## Cu3SnS4(102) surface (I-42m)
r²SCAN results
remark: on (102), nearest to S and Sn
r²SCAN barrier height ΔE‡ for dissociating adsorbed H2O: 0.64 eV
r2SCAN transition-state energy for H2O dissociation: -0.32 eV
H2O dissociated-state energy with the fragments next to each other (r2SCAN meta-GGA): -0.45 eV